Calculated properties

Calculations on Ca2PbSnTe4 [I4/mmm] with r2SCAN+rVV10 yield an energy above the hull (EAH) of 11 meV atom⁻¹, an E_coh of 3.77 eV atom⁻¹, a crystal density of 5.83 g/cm³ and a spin-orbit-corrected formation energy per atom of -1.115 eV atom⁻¹.
Calculations on C16H17IN2O3 [P-1] with r2SCAN+rVV10 yield an energy above the hull (EAH) of 180 meV atom⁻¹, an E_coh of 4.90 eV atom⁻¹, a crystal density of 1.77 g/cm³ and a spin-orbit-corrected formation energy per atom of -0.215 eV atom⁻¹.
Calculations on Na2Mg3Cl8 [R-3m] with r2SCAN yield an energy above the hull (EAH) of 1 meV atom⁻¹, an E_coh of 3.50 eV atom⁻¹ and a crystal density of 2.19 g/cm³.
With r2SCAN+U, we obtain for NaBaFe2F9 [P21/c] an energy above the hull (EAH) of 0.0 meV atom⁻¹ and a crystal density of 4.22 g/cm³.
Calculations on magnesium antimonide [Ia-3] with r2SCAN+rVV10 yield an energy above the hull (EAH) of 0.0 meV atom⁻¹, an E_coh of 2.70 eV atom⁻¹, a crystal density of 3.60 g/cm³ and a spin-orbit-corrected formation energy per atom of -0.492 eV atom⁻¹. In experiments on Mg3Sb2 (P-3m1), the density is 3.99 g/cm³ and the formation enthalpy is -68 kcal/mol, or -0.59 eV/atom.
With r2SCAN+rVV10, we obtain for BaIn2Br6 [R3] an energy above the hull (EAH) of 21 meV atom⁻¹, an E_coh of 3.27 eV atom⁻¹ and a crystal density of 4.92 g/cm³.
Calculations on Rb2MgHf2O6 [R-3] with r2SCAN yield an energy above the hull (EAH) of 44 meV atom⁻¹, an E_coh of 6.02 eV atom⁻¹, a crystal density of 6.23 g/cm³ and a spin-orbit-corrected formation energy per atom of -3.017 eV atom⁻¹.
With r2SCAN+rVV10, we obtain for KYNb6Br18 [R3] an energy above the hull (EAH) of 0.0 meV atom⁻¹, an E_coh of 4.12 eV atom⁻¹ and a crystal density of 4.83 g/cm³.